{"compound": "SmRbO2", "space_group": "No. 166", "system": "Sm-site Zr (Zr(Sm))", "method": "r2SCAN with HSE06 band edges", "remark": "further charges may be stable; 4f levels left out", "transition level above valence band (+1/0) [eV]": 4.65, "transition level below conduction band (+1/0) [eV]": 0.28}
{"compound": "GaBiTeO6", "space_group": "No. 149", "system": "vacant Ga site (Va(Ga))", "method": "r2SCAN with HSE06 band edges", "remark": "further charges may be stable", "transition level above valence band (+1/0) [eV]": 0.21, "transition level below conduction band (+1/0) [eV]": 3.37, "transition level above valence band (0/-2) [eV]": 0.58, "transition level below conduction band (0/-2) [eV]": 3.00, "transition level above valence band (-2/-3) [eV]": 0.60, "transition level below conduction band (-2/-3) [eV]": 2.98}
{"compound": "3R-MoSeS", "space_group": "R3m", "system": "S vacancy", "method": "r2SCAN+rVV10 with HSE06 band edges", "transition level above valence band (0/-1) [eV]": 0.88, "transition level below conduction band (0/-1) [eV]": 0.49, "transition level above valence band (-1/-2) [eV]": 1.31, "transition level below conduction band (-1/-2) [eV]": 0.06}
{"compound": "Ba4B2ON4", "space_group": "No. 64", "system": "Ba-site K (K(Ba)), crystallographic site 8f, atomic coordinates (0, 0.19, 0.31)", "method": "DD-RSH-CAM", "remark": "further charges may be stable", "transition level above valence band (0/-1) [eV]": 0.95, "transition level below conduction band (0/-1) [eV]": 3.96}
{"compound": "C22H14", "space_group": "No. 4", "system": "C-site Al (Al(C)), Wyckoff position 2a (0.45, 0.62, 0.85)", "method": "r2SCAN+rVV10 with HSE06 band edges", "transition level above valence band (+1/0) [eV]": 0.03, "transition level below conduction band (+1/0) [eV]": 2.94, "transition level above valence band (0/-1) [eV]": 1.96, "transition level below conduction band (0/-1) [eV]": 1.01}
{"compound": "IrSbTe", "space_group": "No. 198", "system": "vacant Te site (Va(Te))", "method": "DD-RSH-CAM", "transition level above valence band (+2/+1) [eV]": 0.27, "transition level below conduction band (+2/+1) [eV]": 0.77, "transition level above valence band (+1/0) [eV]": 0.39, "transition level below conduction band (+1/0) [eV]": 0.65}
{"compound": "wurtzite AlN", "system": "Hf–N complex (Hf(Al)–N(i))", "method": "r²SCAN", "transition level above valence band (+2/+1) [eV]": 0.24, "transition level above valence band (+1/0) [eV]": 1.30, "transition level above valence band (0/-2) [eV]": 3.75}
{"compound": "TmOI", "space_group": "P4/nmm", "system": "O vacancy", "method": "r2SCAN+rVV10 with HSE06 band edges", "remark": "further charges may be stable; 4f levels left out", "transition level above valence band (+2/+1) [eV]": 1.40, "transition level below conduction band (+2/+1) [eV]": 2.87, "transition level above valence band (+1/0) [eV]": 2.46, "transition level below conduction band (+1/0) [eV]": 1.81}
{"compound": "CuSrSF", "space_group": "No. 129", "system": "S-site Cl (Cl(S))", "method": "DD-RSH-CAM", "transition level above valence band (+1/-1) [eV]": 2.94, "transition level below conduction band (+1/-1) [eV]": 0.99}
{"compound": "CdMgTe2", "space_group": "No. 8", "system": "Cd self-interstitial (Cd(i))", "method": "HSE06", "remark": "further charges may be stable", "transition level above valence band (+2/+1) [eV]": 1.70, "transition level below conduction band (+2/+1) [eV]": 0.69, "transition level above valence band (+1/0) [eV]": 1.87, "transition level below conduction band (+1/0) [eV]": 0.52}
{"compound": "K2CdO2", "space_group": "Pbcn", "system": "Li on Cd's site", "method": "r2SCAN with HSE06 band edges", "transition level above valence band (0/-1) [eV]": 1.61, "transition level below conduction band (0/-1) [eV]": 1.12}
{"compound": "Ga4HgSb4Te", "space_group": "No. 160", "system": "Hg-site Li (Li(Hg))", "method": "r2SCAN+rVV10 with HSE06 band edges", "transition level above valence band (0/-1) [eV]": 0.02, "transition level below conduction band (0/-1) [eV]": 0.55}
{"compound": "HfSiO4", "space_group": "No. 141", "system": "O-site N (N(O))", "method": "HSE06", "transition level above valence band (0/-1) [eV]": 2.57, "transition level below conduction band (0/-1) [eV]": 4.67}
{"compound": "HgCu2SiSe2S2", "space_group": "No. 42", "system": "Si-site Al (Al(Si))", "method": "r2SCAN with HSE06 band edges", "transition level above valence band (0/-1) [eV]": 0.04, "transition level below conduction band (0/-1) [eV]": 1.28}
{"compound": "CuGa2AsTe2", "space_group": "I-4m2", "system": "N on Te's site", "method": "r2SCAN+rVV10 with HSE06 band edges", "transition level above valence band (0/-1) [eV]": 0.03, "transition level below conduction band (0/-1) [eV]": 0.91}
{"compound": "BeNa2SiO4", "space_group": "No. 14", "system": "Si self-interstitial (Si(i))", "method": "HSE06", "transition level above valence band (+2/0) [eV]": 4.30, "transition level below conduction band (+2/0) [eV]": 2.22, "transition level above valence band (0/-1) [eV]": 5.09, "transition level below conduction band (0/-1) [eV]": 1.44}